Calculated properties

Task: estimate the r2SCAN meta-GGA result for pyrochlore Mn₂Y₂O₇.
Answer: magnetic moment 6.00 μB/formula unit

Task: estimate the r²SCAN+rVV10 result for CrAgTe₂ [R3̄m, No. 166] (remark: other calculations of this phase find no net moment).
Answer: magnetic moment 3.00 μB/formula unit

Task: estimate the DFT (PBE) result for Ga₁₀FeY₂ [I4/mmm, No. 139].
Answer: total magnetic moment 0.00 μB/formula unit

Task: estimate the r2SCAN meta-GGA result for CoLa₂Ba₂Te₂O₁₂ [R3̄, No. 148] (remark: other calculations of this phase find no net moment).
Answer: net magnetic moment 3.00 μB per formula unit

Q: What does DFT-LDA give for C15 Co₂Ta?
A: The total magnetic moment is 0.24 μB/formula unit.

Task: estimate the r²SCAN+rVV10 result for IrSiS [P2₁/c, No. 14].
Answer: magnetic moment 0.00 μB/formula unit

Q: What does r²SCAN+rVV10 give for CsRb2CeI8 [P2/m]?
A: The magnetic moment per formula unit is 0.11 μB.

Task: estimate the SCAN result for IrCoHfSi₂ [Cmme, No. 67].
Answer: total spin moment 0.43 μB per formula unit